[derived from AMSET without the carriers' screening of phonons (r2SCAN's bands fitted to HSE06's, with spin-orbit coupling), and from the phonons' Boltzmann equation (r2SCAN+rVV10)] ordered Mg₀.₈Zn₀.₂Se (R3m): maximum p-type thermoelectric figure of merit at 900 K (κL scaled from 300 K) = 0.084